Ga7AlO12 (P-1); r2SCAN meta-GGA; mean phonon frequency ⟨ω⟩ for Ga atoms: 248 cm-1; mean phonon frequency ⟨ω⟩ for Al atoms: 403 cm-1; mean phonon frequency ⟨ω⟩ for O atoms: 499 cm-1
CaZnOSe (P63mc); r2SCAN meta-GGA; mean phonon frequency ⟨ω⟩ for Ca atoms: 190 cm-1; mean phonon frequency ⟨ω⟩ for Zn atoms: 162 cm-1; mean phonon frequency ⟨ω⟩ for O atoms: 378 cm-1; mean phonon frequency ⟨ω⟩ for Se atoms: 150 cm-1
Ca3MgSe4 (calcium magnesium selenide) (P4/mmm); r²SCAN+rVV10; mean phonon frequency ⟨ω⟩ for Ca atoms: 188 cm-1; mean phonon frequency ⟨ω⟩ for Mg atoms: 145 cm-1; mean phonon frequency ⟨ω⟩ for Se atoms: 129 cm-1
Ba3B2N4 (P212121); r2SCAN meta-GGA; mean phonon frequency ⟨ω⟩ for Ba atoms: 92 cm-1; mean phonon frequency ⟨ω⟩ for B atoms: 783 cm-1; mean phonon frequency ⟨ω⟩ for N atoms: 448 cm-1
BaSrMnS3 (barium strontium manganese sulfide) (Pnma); r²SCAN+rVV10; mean phonon frequency ⟨ω⟩ for Ba atoms: 92 cm-1; mean phonon frequency ⟨ω⟩ for Sr atoms: 113 cm-1; mean phonon frequency ⟨ω⟩ for Mn atoms: 179 cm-1; mean phonon frequency ⟨ω⟩ for S atoms: 212 cm-1
CuAlGeTe4 (I-4); r²SCAN+rVV10; mean phonon frequency ⟨ω⟩ for Cu atoms: 123 cm-1; mean phonon frequency ⟨ω⟩ for Al atoms: 280 cm-1; mean phonon frequency ⟨ω⟩ for Ge atoms: 178 cm-1; mean phonon frequency ⟨ω⟩ for Te atoms: 107 cm-1
C6H6N2O8U (Pc); r²SCAN+rVV10; mean phonon frequency ⟨ω⟩ for U atoms: 135 cm-1; mean phonon frequency ⟨ω⟩ for C atoms: 920 cm-1; mean phonon frequency ⟨ω⟩ for O atoms: 453 cm-1; mean phonon frequency ⟨ω⟩ for N atoms: 727 cm-1; mean phonon frequency ⟨ω⟩ for H atoms: 1658 cm-1
SrTa4O11 (strontium tantalum oxide) (P6322); r2SCAN meta-GGA; mean phonon frequency ⟨ω⟩ for Sr atoms: 151 cm-1; mean phonon frequency ⟨ω⟩ for Ta atoms: 179 cm-1; mean phonon frequency ⟨ω⟩ for O atoms: 461 cm-1